DFT results

Q: What does r²SCAN give for NiMoO₃ (R3̄)?
A: The unit cell volume (hexagonal axes, Z = 6) is 305.0 Å³.